r2SCAN+U predicts that CaNiP2O7 (P-1) has an antiferromagnetic-to-paramagnetic transition temperature of 9.4 K, a mean-field critical temperature of 16 K, a paramagnetic Curie temperature θp of -5.5 K, a magnon bandwidth of 5.6 meV, a maximum magnon propagation speed of 2.0 km/s and a lowest magnon velocity of 0.77 km/s. PBEsol+U predicts that Sr2YWO6 (P21/c) (remark: without LO-TO splitting) has a highest optical phonon frequency at Γ of 784 cm-1. r2SCAN meta-GGA gives YPd4Zn8 (I4/mmm) a spectral extent of optical hyperbolicity of 0.00 eV and an average interband dielectric loss factor ε″ over the 800–2500 nm band of 38. r2SCAN meta-GGA gives Pt2Cu2P (Ccc2) a n(Pt 5d) per atom summed over filled states of 9.0, a platinum 5d band centre (filled states only, Fermi level at zero) of -3.51 eV, a n(Cu 3d) per atom summed over filled states of 9.7, a copper 3d band centre (filled states only, Fermi level at zero) of -2.95 eV, a n(P 3p) per atom summed over filled states of 3.8 and a phosphorus 3p band centre (filled states only, Fermi level at zero) of -5.85 eV.